Computed values

We ran AMSET without the carriers' screening of phonons (r²SCAN's bands fitted to HSE06's, with spin-orbit coupling) on rucklidgeite (PbBi2Te4) (R-3m) (temperature: 600, bands: hse06, carriers: holes, doping: 19) and found that its ratio of POP to total scattering rate for holes in the pristine crystal at T = 600 K is 77 %, its intrinsic hole–polar-phonon scattering rate at 600 K is 92.4 per ps and its S (AMSET, p = 10¹⁹ cm⁻³, T = 600 K) is 226 μV K⁻¹.